Simulation summary

As2TaNb3Ge4Sb2 (I4mm) | WC | volume of the unit cell: 434.3 Å³ | number of atoms in the cell: 24
In3AuNi2 (#65) | MACE-MPA-0 (machine-learned potential) | unit cell volume: 232.8 Å³ | number of formula units Z: 2
BSbO4 (#82) | DFT-r2SCAN | unit cell volume (Z = 2): 157.7 Å³ | volume per atom: 13.14 Å³
SnZrHfO6 (#156) | MACE-MPA-0 (machine-learned potential) | cell volume V (Z = 1): 100.4 Å³ | volume per atom: 11.16 Å³
Al3InSb4 (#215) | r2SCAN+D3(BJ) | unit cell volume: 243.1 Å³ | number of formula units Z: 1 | volume per atom: 30.39 Å³
SrPbLaF7 (Cm) | DFT-PBEsol | cell volume V: 296.0 Å³ | number of atoms in the cell: 20 | volume per atom: 14.80 Å³
CuGa3P2Se2 (P-4m2) | r2SCAN+rVV10 | volume of the conventional unit cell (8 atoms): 166.4 Å³
Zn2Mg2Se3Te (#6) | PET-OMAD-S (machine-learned potential) | unit-cell volume (8 atoms): 205.7 Å³
AgInS2 (R-3m) | DFT-r2SCAN | conventional cell volume (hexagonal axes): 239.5 Å³ | number of atoms in the cell: 12
Ca2In2O5 (I-42m) | DFT-PBEsol | unit-cell volume (18 atoms): 261.5 Å³
AlYBi2O6 (#123) | DFT-PBE | unit cell volume: 136.4 Å³ | number of formula units Z: 1 | volume per atom: 13.64 Å³
Al4GaIn3Sr2Ba2 (#107) | DFT-HSE06 | unit cell volume: 703.5 Å³ | number of atoms in the cell: 24
HgCd2Sn2Te5 (Imm2) | DFT (LDA) | unit-cell volume (Z = 2): 560.5 Å³ | volume per atom: 28.02 Å³
In2BaSb4 (#31) | DFT-r2SCAN | unit cell volume: 537.5 Å³ | number of formula units Z: 2
Ca3SnN (Pnma) | r2SCAN+rVV10 | cell volume V (Z = 4): 478.6 Å³ | volume per atom: 23.93 Å³
L12 Al3Sc (#221) | PET-MAD-S 1.6 (machine-learned potential) | cell volume V (4 atoms): 68.82 Å³
VMo6 (R-3m) | r2SCAN+rVV10 | unit-cell volume (hexagonal axes, Z = 3): 318.6 Å³ | volume per atom: 15.17 Å³
BaSbF7 (#2) | DFT-r2SCAN | unit-cell volume (Z = 2): 266.9 Å³
Ba2HgSn (P4/mmm) | DFT-PBEsol | unit cell volume: 143.6 Å³ | number of atoms in the cell: 4
Pb4TeSe3 (Pm-3m) | PET-MAD-S 1.6 (machine-learned potential) | unit-cell volume: 248.7 Å³ | number of atoms in the cell: 8
zinc-blende GaN (#216) | vdW-DF-cx | unit cell volume (8 atoms): 93.26 Å³ | volume per atom: 11.66 Å³
CdCaPH (#186) | SevenNet-0 (machine-learned potential) | unit cell volume: 152.6 Å³ | number of atoms in the cell: 8 | volume per atom: 19.07 Å³
Te2S5 (C2) | r2SCAN+rVV10 | unit cell volume: 410.8 Å³ | number of formula units Z: 2 | volume per atom: 29.34 Å³
Na4BrCl3 (Pm-3m) | PET-MAD-S 1.6 (machine-learned potential) | unit cell volume (8 atoms): 184.9 Å³